- TaMoC2 (space group R-3m): r2SCAN unit cell volume (hexagonal axes, 12 atoms) 128.9 Å³
- MgTi$_{4}$N$_{5}$ (space group Immm, No. 71): HISS volume of the unit cell 185.5 Å³, number of atoms in the cell 20
- CsLaP$_{4}$O$_{12}$ (space group P2$_{1}$, No. 4): vdW-DF-cx unit cell volume (36 atoms) 589.7 Å³
- K2NiF4-type Ba$_{2}$ZrS$_{4}$: rVV10 volume of the unit cell 396.2 Å³, number of formula units Z 2, volume per atom 28.30 Å³
- rock-salt burnt lime: OFR2 cell volume V 108.8 Å³, number of formula units Z 4
- Ga$_{6}$ScAlO$_{12}$ (space group R-3, No. 148): r2SCAN unit cell volume (hexagonal axes, Z = 3) 601.3 Å³
- K3NaCu2H6 (space group P-3m1): r2SCAN cell volume V 209.0 Å³, number of formula units Z 1, volume per atom 17.42 Å³
- Sr$_{4}$Zr$_{3}$O$_{10}$ (space group I4/mmm, No. 139): rigid-ion Morse (force field) unit-cell volume (Z = 2) 509.3 Å³